Compound  Space group  Theory  Result
Y3ScO6  R-3, no. 148  r²SCAN  D_calc 4.80 g/cm^3; formation energy ΔE_cp relative to the most competing phases -5 meV per atom; cohesive energy per atom 7.22 eV per atom
manganese(III) arsenate  P-1, no. 2  r2SCAN+U  D_calc 4.24 g/cm^3; formation energy ΔE_cp relative to the most competing phases 35 meV per atom